Calculated properties

- tetragonal GaRhPt2 (P4/mmm, #123): r²SCAN perceptual lightness L* 81, CIELAB red-green coordinate a* -2, b* -2, C* 3
- rhombohedral AlFe5GeSi3 (R3m, #160): r²SCAN calculated VBM–CBM gap 0.0 eV
- triclinic C20H10N2 (P-1, #2), at 6 GPa: HSE06+D3(BJ) calculated VBM–CBM gap 1.1 eV
- cubic CuPt7 (Fm-3m, #225): HSE lowest Γ-point phonon frequency excluding acoustic modes (imaginary reported as negative) 89.12 cm⁻¹
- Al25Si12.5O62.5 glass, N in an interstitial position (N_i), mean over sites: HSE (remark: this method missed its lab check; a learned potential made the glass; HSE06 spreads holes too much in silica; only 1 of 6 sites gave a value) vertical level position in the gap measured from EV, charge change -2 to -1 1.02 eV, unrelaxed charge transition level, energy below E_CBM, -2 → -1 in the -2 geometry 4.75 eV
- tetragonal U2SrRb2S7 (I4/mmm, #139): r2SCAN+rVV10 conduction-band effective mass 7.00 mₑ
- Y2Ga2GeSi (Amm2): r²SCAN Y 4d partial density of states at the Fermi level per eV per Y atom 0.34, Ga 4s partial density of states at the Fermi level per eV per Ga atom 0.059, Ga 4p partial density of states at the Fermi level per eV per Ga atom 0.10, Ge 4s partial density of states at the Fermi level per eV per Ge atom 0.021, Ge 4p partial density of states at the Fermi level per eV per Ge atom 0.33, Si 3p partial density of states at the Fermi level per eV per Si atom 0.30
- monoclinic BeZnSe2 (Cm, #8), at 600 K: r²SCAN ω at 50% κph accumulation (100 nm grains) 66 cm⁻¹, ω at 90% κph accumulation (100 nm grains) 155 cm⁻¹
- rhombohedral Ag8OF6 (R-3, #148): HSE calculated min. direct gap 0.85 eV, calculated band gap with SOC 0.70 eV, calculated lowest direct energy gap with spin–orbit effects 0.78 eV
- tetragonal scheelite BiVO4 (I41/a): r²SCAN crystal density 7.06 g/cm³, decomposition energy ΔEd (compound minus competing phases) -61 meV/atom, cohesive energy 5.17 eV atom⁻¹; vs experiment: BiVO4 (pucherite, Pbcn): density 6.63 g/cm³ (calculated from unit cell, X-ray)
- tetragonal TiHfBa2O6 (P4mm, #99), N substituting for O (NO), site 1b at 0.5 0.5 0.96, in the growth that favours it most: r2SCAN with HSE06 band edges (remark: further charges may be stable) E_form (EF at midgap) 1.67 eV
- NdBO3 (Pnma): r²SCAN b-axis hole effective mass 0.79 mₑ, mh* along c 0.96 mₑ, effective mass of holes in the a direction 22 mₑ
- 1L PdS2/Ti2CCl2 interface: r2SCAN+rVV10 Wad (unrelaxed) 0.260 J m-2, interface distance d 3.123 Å, contact work function 4.630 eV, vacuum level with the sheet relative to that without it 0.102 eV
- monoclinic Ga2Au8Cu3 (P2/m, #10): r²SCAN total DOS at the Fermi energy calculated with SOC 0.36 per eV per atom
- orthorhombic copper cadmium germanium selenide (Cu2CdGeSe4) (Pmn21, #31): r²SCAN Ge 4p orbital occupancy per atom 2.2, Se 4p orbital occupancy per atom 4.7, barycentre of the filled part of the Se 4p band referenced to the valence band edge Ev -3.70 eV
- tetragonal ZnPd2Mg (P4/mmm, #123): r²SCAN worst-axis ρ0λ 14.2 ×10⁻¹⁶ Ω m²
- RbYTe2 (P63/mmc): HSE06 + spin-orbit coupling thermoelectric power of the undoped crystal at 900 K with density-of-states scattering 384 μV/K
- orthorhombic YbLa3O4Se3 (Amm2, #38): r²SCAN electron DOS mass mde 16 mₑ, effective density of states for electrons at T = 300 K 1.5e+21 cm^-3, ΔE to next CB (same spin) 1.85 eV, hole effective mass mh* 1.2 mₑ, effective hole mass for density of states calculations 5.5 mₑ, effective density of states in the valence band at 300 K 3.2e+20 cm^-3
- Rb2TeS4 (C2/m), (310) surface: r2SCAN+rVV10 E_surf 0.3 J m-2
- cubic BiKFr2F6 (Fm-3m, #225): r2SCAN shifted to the HSE06 gap threshold energy for direct absorption of 10 per micrometer 6.43 eV, direct-transition absorption coefficient α(589 nm) 0.00 per μm, ideal solar cell efficiency for a 0.5 μm thick absorber with direct absorption only 0.0 %
- monoclinic VHfSe4 (C2/m, #12): r2SCAN+rVV10 m(V) 1.38 μ_B
- CNAS (NbAl3Ca3Si2O14): r²SCAN specific isochoric heat capacity cv at T = 298 K 0.685 J/(g K)
- trigonal GaRh3Ti2 (P-3m1, #164): r²SCAN ⟨ε2^inter⟩ (800–2500 nm) 27
- hexagonal Zn4NiLu (P-6m2, #187): r²SCAN reflectance dip wavelength 410 nm, reflectance at the dip minimum 46 %